Calculated properties

When GaLaO3 (Imma, No. 74) is calculated with DFT (PBE), the volume of the unit cell is 246.2 Å³ and the number of formula units Z is 4.
When Li2CdGe (P-3m1) is calculated with r2SCAN meta-GGA, the volume of the unit cell is 147.8 Å³, the number of formula units Z is 2 and the volume per atom is 18.47 Å³.
We ran MACE-MPA-0 (machine-learned potential) on MnIn (P4/mmm) and found that its volume of the unit cell (2 atoms) is 35.57 Å³.
When Cd3LiRbS4 (R3m, No. 160) is calculated with r2SCAN meta-GGA, the volume of the unit cell (hexagonal axes, Z = 3) is 672.8 Å³.
When TaNb3Co4Si4 (P-43m) is calculated with SevenNet-0 (machine-learned potential), the volume of the unit cell is 179.7 Å³ and the number of formula units Z is 1.
When mullite-type Mn2BiO5 is calculated with r2SCAN meta-GGA, the volume of the unit cell (32 atoms) is 369.6 Å³ and the volume per atom is 11.55 Å³.
When Th3Sb2N2 (C2/m, No. 12) is calculated with r2SCAN meta-GGA, the volume of the unit cell is 348.0 Å³ and the number of formula units Z is 2.
When InGa3AsP3 (Amm2) is calculated with r2SCAN+rVV10, the volume of the unit cell is 351.8 Å³, the number of atoms in the cell is 16 and the volume per atom is 21.99 Å³.
We ran r2SCAN meta-GGA on Ga2ZnGeN4 (Pc, No. 7) and found that its volume of the unit cell (Z = 10) is 908.0 Å³.
When FeLaMg2Ba (P4/mmm, No. 123) is calculated with r2SCAN meta-GGA, the volume of the unit cell (5 atoms) is 143.4 Å³.
We ran DFT (PBEsol) on In3AuBa (Fmm2, No. 42) and found that its volume of the unit cell is 539.9 Å³ and its number of formula units Z is 4.
When CoScC2 (Amm2, No. 38) is calculated with DFT (PBEsol), the volume of the unit cell is 81.80 Å³ and the number of formula units Z is 2.
When BiPb2K2Sb (P3m1, No. 156) is calculated with r2SCAN meta-GGA, the volume of the unit cell is 235.3 Å³ and the number of atoms in the cell is 6.
When KCuO2 (Cmcm) is calculated with HSE06 hybrid DFT, the volume of the unit cell (Z = 4) is 281.1 Å³.
We ran r2SCAN+rVV10 on TlSmSiSe4 (P21/m) and found that its volume of the unit cell (14 atoms) is 382.6 Å³.
We ran PET-OMAD-S (machine-learned potential) on PdSi (C2/m, No. 12) and found that its volume of the unit cell (16 atoms) is 239.0 Å³.
When Zn4PbSe5 (Imm2, No. 44) is calculated with DFT-LDA, the volume of the unit cell is 482.8 Å³ and the number of formula units Z is 2.
When chalcopyrite GaCuTe2 is calculated with PET-OMAD-S (machine-learned potential), the volume of the unit cell (16 atoms) is 430.8 Å³.
When ThCr2Si2-type Pd2LaAs2 is calculated with DFT (PBE), the volume of the unit cell is 199.0 Å³ and the number of atoms in the cell is 10.
When PrNiBi (F-43m) is calculated with r2SCAN+rVV10, the volume of the unit cell (12 atoms) is 288.4 Å³.
When CaSrSi4 (P-3m1, No. 164) is calculated with DFT (PBEsol), the volume of the unit cell is 131.5 Å³ and the number of formula units Z is 1.
We ran r2SCAN meta-GGA on Ga2IrOsTh3 (Imm2, No. 44) and found that its volume of the unit cell (14 atoms) is 322.7 Å³.
When Al2PAs (Pmn21, No. 31) is calculated with DFT (PBEsol), the volume of the unit cell is 172.9 Å³ and the number of atoms in the cell is 8.
We ran DFT (PBEsol) on Ga5InBAs7 (R3m, No. 160) and found that its volume of the unit cell (hexagonal axes) is 930.5 Å³, its number of formula units Z is 3 and its volume per atom is 22.16 Å³.